DFT results

optPBE-vdW run on triclinic ordered MgZr0.25Ti0.75O3 in P-1 (remark: doubtful: it includes the strain energy of another functional's geometry) finished: energy of mixing from MgTiO3 and MgZrO3 in the Pnma structure = 9.290 meV/atom